First-principles data

Within DFT-r2SCAN, CeEu4S5 (I4/mmm) is found to have an E_above_hull of 4 meV atom⁻¹, a cohesion energy of 5.18 eV/atom, a total DOS at the Fermi energy of 0.31 per eV per atom, a Sommerfeld parameter γ from the bare DOS at EF of 7.4 mJ/(mol K²) and a crystal density of 6.03 g/cc.

Ga4In2Ba (Immm, No. 71) was studied in DFT-r2SCAN, where its E_above_hull equals 41 meV atom⁻¹, its cohesion energy equals 2.92 eV/atom, its total DOS at the Fermi energy equals 0.37 per eV per atom, its Sommerfeld parameter γ from the bare DOS at EF equals 6.16 mJ/(mol K²) and its crystal density equals 6.30 g/cc.